DFT results

TiTaInC [P63mc]; HSE06; conventional cell volume (8 atoms) 120.2 Å³
BiCuOSe [P4/nmm, no. 129]; r2SCAN+D4; conventional cell volume 136.6 Å³; number of formula units Z 2